[PBEsol+DMFT] Rh₆NiPt (Cmmm): electronic specific-heat coefficient γ = 43.720 mJ/(mol K²)
[PBEsol+DMFT] Co3AuSn2 (P-3m1), (10-10) surface, 3.7 Å film: electronic specific-heat coefficient γ = 250.92 mJ/(mol K²)
[PBEsol+DMFT] titanium monosilicide (TiSi) (P2₁3): electronic specific-heat coefficient γ = 5.538 mJ/(mol K²)
[PBEsol+DMFT] MgCdRh8Zn4Si2 (I4/mmm): electronic specific-heat coefficient γ = 14.29 mJ/(mol K²)
[PBEsol+DMFT] CuRhI6 (C2/m): electronic specific-heat coefficient γ = 12.648 mJ/(mol K²)
[PBEsol+DMFT] TaW₄MoN₆ (P6̄m2): electronic specific-heat coefficient γ = 14.40 mJ/(mol K²)
[PBEsol+DMFT] ordered Hf₁.₅Ti₀.₅N (Amm2): electronic specific-heat coefficient γ = 3.483 mJ/(mol K²)
[PBEsol+DMFT] NbMn₂Ga (Fm3̄m): electronic specific-heat coefficient γ = 62.80 mJ/(mol K²)